First-principles data

With optPBE-vdW, we obtain for MgScTi (P3m1) a unit cell volume (Z = 1) of 63.64 Å³.

Calculations on CuTa$_4$W$_5$ (P4/mmm) with DFT-PBEsol yield a unit cell volume (10 atoms) of 159.7 Å³ and a volume per atom of 15.97 Å³.

With DFT-r2SCAN, we obtain for PtBi2 (P31m) a unit cell volume (9 atoms) of 241.3 Å³.

Calculations on In$_2$PBi (R3m) with vdW-DF yield a unit cell volume (hexagonal axes, 12 atoms) of 422.7 Å³.

With optPBE-vdW, we obtain for MgAgInTe$_3$ (Cm) a unit cell volume (Z = 2) of 422.8 Å³.

With PBE+D3(BJ), we obtain for magnesium zirconate (P4mm) a unit cell volume (5 atoms) of 71.45 Å³ and a volume per atom of 14.29 Å³.

Calculations on La$_2$Ni$_3$PtGe$_4$ (P$\bar{4}$m2) with DFT-HSE06 yield a unit cell volume (10 atoms) of 174.7 Å³ and a volume per atom of 17.47 Å³.

Calculations on Ba$_2$Sr$_3$V$_3$O$_{13}$ (P6$_3$/m) with r2SCAN+U yield a unit cell volume (Z = 2) of 690.5 Å³ and a volume per atom of 16.44 Å³.

Calculations on Co3Ag3Sb2 (P4mm) with PET-OMat-S (machine-learned potential) yield a unit cell volume (Z = 1) of 133.9 Å³ and a volume per atom of 16.74 Å³.

With DFT-HSE06, we obtain for LaTa2Ir2 (I4/mmm) a unit cell volume of 211.1 Å³ and a number of atoms in the cell of 10.

Calculations on PtCu$_3$Be$_4$ (Im$\bar{3}$m) with DFT-r2SCAN yield a unit cell volume of 162.2 Å³, a number of atoms in the cell of 16 and a volume per atom of 10.14 Å³.

Calculations on VBrCl$_2$ (C2/c) with r2SCAN+U yield a unit cell volume (32 atoms) of 813.8 Å³.

Calculations on CsTe$_4$ (P2$_1$/c) with r2SCAN+rVV10 yield a unit cell volume (20 atoms) of 818.2 Å³.

Calculations on Ta5Ge (P2/m) with PET-OMat-S (machine-learned potential) yield a unit cell volume (6 atoms) of 106.5 Å³ and a volume per atom of 17.75 Å³.

Calculations on orthorhombic RbK2LiGe3Si (Pnma) with DFT-r2SCAN yield a unit cell volume of 962.2 Å³ and a number of formula units Z of 4.

With DFT-r2SCAN, we obtain for Hf$_2$Mn (I4/mmm) a unit cell volume (Z = 2) of 106.9 Å³.